At the MACE-MPA-0 (machine-learned potential) level, TiPtSi<sub>2</sub> in Pmn2<sub>1</sub> shows a unit-cell volume (Z = 2) of 114.7 Å³.
According to r²SCAN+rVV10, Gd<sub>2</sub>GeCl<sub>2</sub> in P-3m1 has a unit-cell volume (5 atoms) of 134.1 Å³.